First-principles data

DFT-PBE predicts that Tb3BO6 [Cmc2_1] has an enthalpy of formation of -3.24 eV/atom.
DFT-r2SCAN gives LaLuV2O8 [I-4m2] (remark: doubtful: it includes the strain energy of another functional's geometry) an enthalpy of formation of -3.25 eV/atom.
DFT-r2SCAN gives NaThReH6 [F-43m] an enthalpy of formation of -0.47 eV/atom.
DFT-r2SCAN predicts that RbMnTe2 [I-4m2] has an enthalpy of formation of -0.75 eV/atom.